tetragonal ScMgS₂I [I4̄m2], using the MgScSe₂I cell parameters
functional: DFT (PBEsol)
static k value: 16.0

w-BN [P6₃mc]
functional: PBE+D3(BJ)-ATM
static k value: 6.8
measured: BN (phase not stated): static permittivity 7.1 (298 K, from infrared measurement)

YGe2TaO8 [I-4]
functional: DFT (PBEsol)
static k value: 21.3

rhombohedral Sc₃GaO₆ [R3̄], at p = 3 GPa
functional: DFT (PBE)
static k value: 17.7

trigonal Cd₂CaP₂ [P3̄m1]
functional: r2SCAN meta-GGA
static k value: 20.2

triclinic RbAuI₄O₁₂ [P1]
functional: r2SCAN meta-GGA
static k value: 7.7

rock-salt NaF [Fm-3m], -2% biaxial strain in the (111) plane
functional: DFT (PBE)
static k value: 5.1
measured: unstrained NaF (NaCl structure, Fm-3m): static permittivity 5.1 (single crystal, 298 K)

wurtzite GaN, under biaxial strain of +1.2% in the (112̄0) plane
functional: DFT (PBE)
static k value: 11.3
measured: unstrained GaN (wurtzite, P63mc): static permittivity 8.9 (298 K)

orthorhombic TiBa₂O₄ [Fmm2]
functional: r2SCAN meta-GGA
static k value: 44.2

InGaAl2N4 [Pm], -0.75% uniaxial strain along [100]
functional: DFT (PBEsol)
static k value: 10.0

orthorhombic Sn₄CdCs₂ [Imm2]
functional: r2SCAN+rVV10
static k value: 10.4

corundum-type In₂O₃
functional: DFT-LDA
static k value: 12.2